{"compound": "AcSbOSe2", "space_group": "P4/nmm", "method": "r2SCAN+rVV10", "N(EF) including spin-orbit coupling [per eV per atom]": 0.00}
{"compound": "intermetallic SrYIn", "space_group": "P4/nmm", "method": "r2SCAN meta-GGA", "ε′(633 nm)": 2.0, "imaginary dielectric function ε2(633 nm)": 11}
{"compound": "Nd4GeO8", "space_group": "Pnma", "method": "r2SCAN meta-GGA", "remark": "4f levels left out", "E_hull [meV per atom]": 0.0, "theoretical density [g/cm³]": 6.63}
{"compound": "bismuth orthoborate", "space_group": "P2₁/c", "method": "r2SCAN meta-GGA", "average Bader volume of Bi [Å^3]": 19.0, "average Bader volume of B [Å^3]": 1.6, "average Bader volume of O [Å^3]": 15.0}